First-principles data

## hexagonal Au<sub>2</sub>CuIn [P-6m2]
PET-OMAD-S (machine-learned potential) results
elastic constant C<sub>44</sub>: 40.11 GPa
Voigt-Reuss-Hill Poisson ratio ν<sub>VRH</sub>: 0.415
polycrystalline longitudinal sound velocity: 3.249 km/s
polycrystalline shear wave velocity: 1.240 km/s
elastic-constant Debye temperature T<sub>D</sub>: 162.7 K